| Formula | Space group | System | Theory | Remark | Calculated energy gap [eV] | experiment |
|---|---|---|---|---|---|---|
| Y3Cu11 | Immm, orthorhombic | - | r²SCAN+rVV10 | - | 0.00 | - |
| orthorhombic perovskite KCaF3 | - | - | HSE06 | - | 8.96 | band gap = 10.86 eV |
| Th2COTe | Cccm | - | HSE06 | - | 1.48 | - |
| Ba5BiPO2 | Cm | - | HSE06 | - | 1.72 | - |
| Ca2NiRh3Ga4 | P-4m2, tetragonal | - | r2SCAN | - | 0.00 | - |
| Ba3Sr2CaPd3Ag3 | C2, monoclinic | +1% biaxial strain in the (100) plane | HSE06 | - | 0.00 | - |
| MgSb2 | Immm, orthorhombic | - | r²SCAN+rVV10 | - | 0.00 | - |
| LaMoN3 | R3c | - | HSE06 | - | 1.98 | - |
| Sn2MgO2Cl2 | C2/m, monoclinic | - | r2SCAN | - | 2.53 | - |
| ZrPdSi | P-62m | - | HISS+SOC | - | 0.00 | - |
| SrWON2 | P1 | - | r2SCAN | - | 0.87 | - |
| Sr2SnSe4 | Ama2, orthorhombic | - | HSE06 | - | 2.88 | - |
| NaCuSe | Cmme, orthorhombic | -2% biaxial strain in the (001) plane | LDA | - | 1.58 | - |
| ScInGaN3 | P3m1, trigonal | at 3 GPa | r2SCAN | - | 2.08 | - |
| SrYPt2 | Pmn21, orthorhombic | - | r2SCAN | - | 0.00 | - |
| Mo3S3SeTe2 | Cm, monoclinic | - | sX-LDA | - | 0.88 | - |
| Sc5InGa2 | I4/mcm, tetragonal | - | r2SCAN | - | 0.00 | - |
| Pd6Ge2Si | P-6, hexagonal | - | HSEsol | - | 0.00 | - |
| bixbyite Dy2O3 | - | on the r2SCAN structure | HSE06 | 4f levels left out | 5.50 | band gap = 5.0 eV |
| Sn2MgO3 | Pmn21, orthorhombic | +1% biaxial strain in the (001) plane | HSE06 | - | 2.05 | - |
| PtSi2 | Fm-3m | - | HSE12+SOC | - | 0.00 | - |
| Ti3Ta3Si4 | Amm2, orthorhombic | - | HISS | - | 0.00 | - |
| ZnO | - | - | r²SCANh | - | 2.15 | band gap = 3.35 eV (wurtzite, 300 K, direct) |
| InSbF6 | C2/m | +1.5% shear strain between [100] and [010] | HSE06 | doubtful: the cells may differ in a second way, such as a distortion that only some of them made, so their differences needn't come from the stated change | 4.33 | - |